{"compound": "cubic Cu3AsSe4", "space_group": "P-43m", "system": "-3% [001] uniaxial strain, lateral dimensions fixed", "method": "PET-OMat-S (machine-learned potential)", "E_strained − E_unstrained [meV/atom]": 5.023, "σ (uniaxial, tension positive) [GPa]": -2.442}
{"compound": "hcp Ru", "space_group": "P63/mmc", "system": "+1.6% biaxial strain parallel to (0001)", "method": "EAM (force field)", "E_strained − E_unstrained [meV/atom]": 5.405, "average of the two in-plane principal stresses (tension taken as positive) [GPa]": 3.886}
{"compound": "cubic AsTe", "space_group": "Fm-3m", "system": "+3.6% shear deformation between [001] and [110]", "method": "HSE06", "remark": "doubtful: the k-mesh, or the interpolation on it, may be too coarse", "E_strained − E_unstrained [meV/atom]": 0.978, "τ [GPa]": 0.495}
{"compound": "tetragonal NaAgZnSnS4", "space_group": "I-4", "system": "+3% biaxial strain parallel to (100)", "method": "PBEsol", "E_strained − E_unstrained [meV/atom]": 5.226, "average of the two in-plane principal stresses (tension taken as positive) [GPa]": 1.206}
{"compound": "Na2InBiI6", "space_group": "R3", "system": "+1% biaxial strain in the (0001) plane, other dimensions held", "method": "CHGNet 0.3.0 (machine-learned potential)", "E_strained − E_unstrained [meV/atom]": 0.559, "average of the two in-plane principal stresses (tension taken as positive) [GPa]": 0.203}
{"compound": "tetragonal Si3Ge7", "space_group": "I-4m2", "system": "+2.4% [100] uniaxial strain, lateral dimensions fixed", "method": "r²SCAN", "E_strained − E_unstrained [meV/atom]": 6.025, "σ (uniaxial, tension positive) [GPa]": 3.819}
{"compound": "orthorhombic Ga2AlP2As", "space_group": "Imm2", "system": "+2% biaxial strain parallel to (010)", "method": "PET-OMAD-S (machine-learned potential)", "E_strained − E_unstrained [meV/atom]": 7.998, "average of the two in-plane principal stresses (tension taken as positive) [GPa]": 2.985}
{"compound": "ZrSe3", "space_group": "P21/m", "system": "+1.5% biaxial strain in the (001) plane", "method": "GFN1-xTB (tight binding)", "E_strained − E_unstrained [meV/atom]": 3.448, "average of the two in-plane principal stresses (tension taken as positive) [GPa]": 1.701}
{"compound": "delafossite YCuO2", "space_group": "R-3m", "system": "+2.4% biaxial strain in the (10-10) plane", "method": "PET-OMAD-S (machine-learned potential)", "E_strained − E_unstrained [meV/atom]": 13.71, "average of the two in-plane principal stresses (tension taken as positive) [GPa]": 5.806}
{"compound": "orthorhombic HfZr3Ti4Ge4", "space_group": "Amm2", "system": "(010) plane strained biaxially by -3.6%, remaining dimensions unchanged", "method": "PET-OMat-S (machine-learned potential)", "E_strained − E_unstrained [meV/atom]": 51.81, "average of the two in-plane principal stresses (tension taken as positive) [GPa]": -14.03}
{"compound": "rhombohedral InAl4P4As", "space_group": "R3m", "system": "under uniaxial strain of -2% in the [1-100] direction", "method": "MACE-MPA-0 (machine-learned potential)", "E_strained − E_unstrained [meV/atom]": 3.024, "σ (uniaxial, tension positive) [GPa]": -2.139}
{"compound": "HfZrS4", "space_group": "P2/m", "system": "-3% uniaxial strain along [010], other dimensions held", "method": "r2SCAN+rVV10", "E_strained − E_unstrained [meV/atom]": 9.949, "σ (uniaxial, tension positive) [GPa]": -4.790}
{"compound": "zinc-blende InP", "space_group": "F-43m", "system": "+6.75% shear strain between [001] and [110]", "method": "optB86b-vdW", "E_strained − E_unstrained [meV/atom]": 15.12, "τ [GPa]": 2.757}
{"compound": "orthorhombic perovskite LaGaO3", "system": "+2.4% shear deformation between [100] and [010]", "method": "PET-MAD-S 1.6 (machine-learned potential)", "E_strained − E_unstrained [meV/atom]": 1.895, "τ [GPa]": 2.080}
{"compound": "hexagonal ScAuAl", "space_group": "P-62c", "system": "-0.8% biaxial strain parallel to (10-10)", "method": "HSE06", "remark": "doubtful: the k-mesh, or the interpolation on it, may be too coarse", "E_strained − E_unstrained [meV/atom]": 1.439}
{"compound": "monoclinic Mg2Sn2P3As", "space_group": "C2", "system": "(001) plane strained biaxially by +2.25%, remaining dimensions unchanged", "method": "SOGGA", "E_strained − E_unstrained [meV/atom]": 10.16, "average of the two in-plane principal stresses (tension taken as positive) [GPa]": 2.771}